Ag₃Ba₂Se₂Te₂ (space group I4/mmm, tetragonal) / HSE (remark: doubtful: it includes the strain energy of another functional's geometry) / ΔEf -0.9 eV per atom
Zr3Ni (space group P4/mmm) / r²SCAN / ΔEf -0.2 eV per atom